{"formula": "Sc₆AsN₅", "sg": "P31m, no. 157", "xc": "r2SCAN", "mean atomic volume [Å³/atom]": 15.8}
{"formula": "CsLi2Br3", "sg": "Immm", "xc": "r2SCAN+rVV10", "nearest-neighbour bond length d(Li–Br) [angstrom]": 2.52, "nearest-neighbour bond length d(Cs–Br) [angstrom]": 3.63}
{"formula": "Sr2(NO3)(OH)3", "sg": "P-62m", "case": "Li on Sr's site", "xc": "r2SCAN with HSE06 band edges", "remark": "further charges may be stable", "no-phonon line energy for electron trapping by the defect in charge state 0 [eV]": 2.84, "relaxation energy for electron capture in charge state 0 [eV]": 1.25, "average phonon energy for electron capture in charge state 0 [meV]": 78, "lower bound on the HR factor for electron capture at charge 0": 16.2, "classical ΔEb for nonradiative electron capture at charge 0 [eV]": 0.51, "emission maximum assuming radiative electron capture by a center of charge 0 [eV]": 1.59}
{"formula": "Y₂Rh₅P₂", "sg": "P4/mmm, no. 123", "xc": "r2SCAN", "E_form [eV per atom]": -1.07}